| Crystal | Space group | Method | Electronic density of states at the Fermi level N(E_F) [per eV per atom] |
|---|---|---|---|
| AgAl3In4Sr2 | No. 115 | r2SCAN meta-GGA | 0.28 |
| AsGaLaRh2 | No. 129 | r2SCAN meta-GGA | 0.81 |
| Sc3Te4 | No. 160 | r2SCAN+rVV10 | 0.34 |
| FeRu2Si | No. 123 | r2SCAN meta-GGA | 0.35 |
| Sb5Sr | No. 12 | r2SCAN+rVV10 | 0.37 |
| Al4Ge2La2Pd | No. 139 | r2SCAN meta-GGA | 0.46 |
| C2UV | No. 62 | r2SCAN meta-GGA | 0.79 |
| Mo2PtRh6 | No. 12 | r2SCAN meta-GGA | 0.89 |